First-principles data

At the a search for surface states (r2SCAN) level, Sr2Sb2O7 weberite (face: (1 1 0), atoms: as cut) shows a calculated portion of the bandgap spanned by surface states of 2.30 eV.